Calculated properties

| crystal | symmetry | experiment | theory | result |
|---|---|---|---|---|
| Ag4FeF8 (silver iron fluoride) | C2/m | - | r2SCAN+U | convex hull distance ΔE_hull 81 meV per atom; density of states at the Fermi level 0.20 per eV per atom; bare electronic specific heat coefficient γ 6.2 mJ/(mol K²); calculated density 4.95 g/cm3 |
| BaV6S8 | R-3 | - | DFT-r2SCAN | convex hull distance ΔE_hull 115 meV per atom; cohesive energy 4.92 eV/atom; density of states at the Fermi level 0.55 per eV per atom; bare electronic specific heat coefficient γ 19.5 mJ/(mol K²); calculated density 4.02 g/cm3 |
| Ag5UCl12 | P-1 | - | r2SCAN+rVV10 | convex hull distance ΔE_hull 21 meV per atom; cohesive energy 3.17 eV/atom; density of states at the Fermi level 0.25 per eV per atom; bare electronic specific heat coefficient γ 10.6 mJ/(mol K²); calculated density 4.47 g/cm3 |
| CoMn4O8 (cobalt manganese oxide) | C2/m | - | DFT-r2SCAN | convex hull distance ΔE_hull 76 meV per atom; cohesive energy 4.97 eV/atom; density of states at the Fermi level 0.09 per eV per atom; bare electronic specific heat coefficient γ 2.7 mJ/(mol K²); calculated density 4.80 g/cm3 |
| V2Mo intermetallic | I4/mmm | - | DFT-r2SCAN | convex hull distance ΔE_hull 12 meV per atom; cohesive energy 5.08 eV/atom; density of states at the Fermi level 1.21 per eV per atom; bare electronic specific heat coefficient γ 8.58 mJ/(mol K²); calculated density 7.85 g/cm3 |
| Y2CuGe | P21/m | - | DFT-r2SCAN | convex hull distance ΔE_hull 39 meV per atom; cohesive energy 4.66 eV/atom; density of states at the Fermi level 0.49 per eV per atom; bare electronic specific heat coefficient γ 4.64 mJ/(mol K²); calculated density 5.83 g/cm3 |
| CoRuIr intermetallic | Cmcm | - | DFT-r2SCAN | convex hull distance ΔE_hull 86 meV per atom; cohesive energy 6.00 eV/atom; density of states at the Fermi level 1.05 per eV per atom; bare electronic specific heat coefficient γ 7.41 mJ/(mol K²); calculated density 15.02 g/cm3; ΔH_f (incl. SOC) 0.041 eV/atom |
| Ca3Pt4Cd8 | Fm-3m | - | DFT-r2SCAN | convex hull distance ΔE_hull 9 meV per atom; cohesive energy 3.07 eV/atom; density of states at the Fermi level 0.45 per eV per atom; bare electronic specific heat coefficient γ 15.9 mJ/(mol K²); calculated density 9.62 g/cm3; ΔH_f (incl. SOC) -0.546 eV/atom |
| Cs2PdICl6 | I4/mmm | - | r2SCAN+rVV10 | convex hull distance ΔE_hull 81 meV per atom; cohesive energy 2.83 eV/atom; density of states at the Fermi level 0.20 per eV per atom; bare electronic specific heat coefficient γ 4.6 mJ/(mol K²); calculated density 3.78 g/cm3; ΔH_f (incl. SOC) -1.305 eV/atom |
| Ti3InCN | P-3m1 | - | DFT-r2SCAN | convex hull distance ΔE_hull 14 meV per atom; cohesive energy 5.97 eV/atom; density of states at the Fermi level 0.43 per eV per atom; bare electronic specific heat coefficient γ 6.06 mJ/(mol K²); calculated density 6.04 g/cm3 |
| ordered HfSb0.5As0.5 | R3m | - | DFT-r2SCAN | convex hull distance ΔE_hull 52 meV per atom; cohesive energy 5.40 eV/atom; density of states at the Fermi level 0.06 per eV per atom; bare electronic specific heat coefficient γ 0.30 mJ/(mol K²); calculated density 10.6 g/cm3; ΔH_f (incl. SOC) -0.870 eV/atom |
| ThNi2Al3 intermetallic | P6/mmm | Sommerfeld coefficient 8.46 mJ/(mol K²) (Haucke compound, polycrystal, under 2% second phase, low-temperature calorimetry) | DFT-r2SCAN | convex hull distance ΔE_hull 0.0 meV per atom; cohesive energy 5.00 eV/atom; density of states at the Fermi level 0.41 per eV per atom; bare electronic specific heat coefficient γ 5.82 mJ/(mol K²); calculated density 7.27 g/cm3; ΔH_f (incl. SOC) -0.673 eV/atom |
| YZrAg intermetallic | Cmcm | - | DFT-r2SCAN | convex hull distance ΔE_hull 85 meV per atom; cohesive energy 4.36 eV/atom; density of states at the Fermi level 0.77 per eV per atom; bare electronic specific heat coefficient γ 5.43 mJ/(mol K²); calculated density 6.71 g/cm3 |
| Sc5Si2Sb2 | Cmce | - | DFT-r2SCAN | convex hull distance ΔE_hull 0.0 meV per atom; cohesive energy 4.82 eV/atom; density of states at the Fermi level 0.72 per eV per atom; bare electronic specific heat coefficient γ 15.30 mJ/(mol K²); calculated density 4.50 g/cm3; ΔH_f (incl. SOC) -0.982 eV/atom |
| Rh2Ir2Pt intermetallic | P-3m1 | - | DFT-r2SCAN | convex hull distance ΔE_hull 52 meV per atom; cohesive energy 6.15 eV/atom; density of states at the Fermi level 1.50 per eV per atom; bare electronic specific heat coefficient γ 17.60 mJ/(mol K²); calculated density 18.3 g/cm3; ΔH_f (incl. SOC) 0.008 eV/atom |
| Ba5LaPd4 intermetallic | C2/m | - | DFT-r2SCAN | convex hull distance ΔE_hull 45 meV per atom; cohesive energy 3.57 eV/atom; density of states at the Fermi level 0.54 per eV per atom; bare electronic specific heat coefficient γ 12.8 mJ/(mol K²); calculated density 5.36 g/cm3 |
| Mn2RuZnN (manganese ruthenium zinc nitride) | P4/mmm | - | DFT-r2SCAN | convex hull distance ΔE_hull 78 meV per atom; cohesive energy 4.09 eV/atom; density of states at the Fermi level 0.61 per eV per atom; bare electronic specific heat coefficient γ 7.20 mJ/(mol K²); calculated density 7.87 g/cm3 |
| Y3Mg3RhCu2 intermetallic | P-62m | - | DFT-r2SCAN | convex hull distance ΔE_hull 32 meV per atom; cohesive energy 3.74 eV/atom; density of states at the Fermi level 0.94 per eV per atom; bare electronic specific heat coefficient γ 19.98 mJ/(mol K²); calculated density 4.95 g/cm3 |
| TiMo5Ge2 | P-4m2 | - | DFT-r2SCAN | convex hull distance ΔE_hull 0.0 meV per atom; cohesive energy 5.37 eV/atom; density of states at the Fermi level 0.45 per eV per atom; bare electronic specific heat coefficient γ 8.40 mJ/(mol K²); calculated density 9.30 g/cm3 |
| HfZrAu2 | P4mm | - | DFT-r2SCAN | convex hull distance ΔE_hull 1 meV per atom; cohesive energy 5.32 eV/atom; density of states at the Fermi level 0.50 per eV per atom; bare electronic specific heat coefficient γ 4.68 mJ/(mol K²); calculated density 14.05 g/cm3; ΔH_f (incl. SOC) -0.613 eV/atom |
| Ba4La3YTe8 (barium lanthanum yttrium telluride) | R-3m | - | r2SCAN+rVV10 | convex hull distance ΔE_hull 32 meV per atom; cohesive energy 4.79 eV/atom; density of states at the Fermi level 0.48 per eV per atom; bare electronic specific heat coefficient γ 18.1 mJ/(mol K²); calculated density 5.83 g/cm3; ΔH_f (incl. SOC) -1.906 eV/atom |
| La2Pt3Zn5 intermetallic | Ibam | - | DFT-r2SCAN | convex hull distance ΔE_hull 36 meV per atom; cohesive energy 4.00 eV/atom; density of states at the Fermi level 0.43 per eV per atom; bare electronic specific heat coefficient γ 10.1 mJ/(mol K²); calculated density 10.31 g/cm3; ΔH_f (incl. SOC) -0.759 eV/atom |
| Ca2CoCuN (calcium cobalt copper nitride) | P4/mmm | - | DFT-r2SCAN | convex hull distance ΔE_hull 138 meV per atom; cohesive energy 3.92 eV/atom; density of states at the Fermi level 0.41 per eV per atom; bare electronic specific heat coefficient γ 4.85 mJ/(mol K²); calculated density 4.12 g/cm3 |
| ScPdPtIn | F-43m | - | DFT-r2SCAN | convex hull distance ΔE_hull 0.0 meV per atom; cohesive energy 5.03 eV/atom; density of states at the Fermi level 0.45 per eV per atom; bare electronic specific heat coefficient γ 4.24 mJ/(mol K²); calculated density 10.98 g/cm3; ΔH_f (incl. SOC) -0.960 eV/atom |
| Hf4AuGa3 intermetallic | Pmm2 | - | DFT-r2SCAN | convex hull distance ΔE_hull 59 meV per atom; cohesive energy 5.21 eV/atom; density of states at the Fermi level 0.65 per eV per atom; bare electronic specific heat coefficient γ 12.24 mJ/(mol K²); calculated density 12.27 g/cm3; ΔH_f (incl. SOC) -0.558 eV/atom |
| NbWMo2B4 (niobium tungsten molybdenum boride) | Amm2 | - | DFT-r2SCAN | convex hull distance ΔE_hull 6 meV per atom; cohesive energy 6.88 eV/atom; density of states at the Fermi level 0.37 per eV per atom; bare electronic specific heat coefficient γ 7.04 mJ/(mol K²); calculated density 10.06 g/cm3; ΔH_f (incl. SOC) -0.566 eV/atom |
| CrPN3 | Amm2 | - | DFT-r2SCAN | convex hull distance ΔE_hull 157 meV per atom; cohesive energy 4.66 eV/atom; density of states at the Fermi level 0.22 per eV per atom; bare electronic specific heat coefficient γ 2.65 mJ/(mol K²); calculated density 3.47 g/cm3 |
| CrMoSe4 (chromium molybdenum selenide) | P-6m2 | - | r2SCAN+rVV10 | convex hull distance ΔE_hull 75 meV per atom; cohesive energy 4.08 eV/atom; density of states at the Fermi level 0.10 per eV per atom; bare electronic specific heat coefficient γ 1.38 mJ/(mol K²); calculated density 6.28 g/cm3 |
| Li5IrO5 | C2/m | - | DFT-r2SCAN | convex hull distance ΔE_hull 24 meV per atom; cohesive energy 4.38 eV/atom; density of states at the Fermi level 0.09 per eV per atom; bare electronic specific heat coefficient γ 2.2 mJ/(mol K²); calculated density 4.99 g/cm3; ΔH_f (incl. SOC) -1.735 eV/atom |
| LaMnGe3 (lanthanum manganese germanide) | Cmmm | - | DFT-r2SCAN | convex hull distance ΔE_hull 102 meV per atom; cohesive energy 4.21 eV/atom; density of states at the Fermi level 0.41 per eV per atom; bare electronic specific heat coefficient γ 4.80 mJ/(mol K²); calculated density 6.47 g/cm3 |
| Cu2OsBr6 (copper osmium bromide) | R-3 | - | r2SCAN+rVV10 | convex hull distance ΔE_hull 68 meV per atom; cohesive energy 3.13 eV/atom; density of states at the Fermi level 0.17 per eV per atom; bare electronic specific heat coefficient γ 3.69 mJ/(mol K²); calculated density 6.00 g/cm3; ΔH_f (incl. SOC) -0.280 eV/atom |
| VNi4Al5 intermetallic | P4/mmm | - | DFT-r2SCAN | convex hull distance ΔE_hull 17 meV per atom; cohesive energy 4.72 eV/atom; density of states at the Fermi level 0.36 per eV per atom; bare electronic specific heat coefficient γ 8.5 mJ/(mol K²); calculated density 5.67 g/cm3 |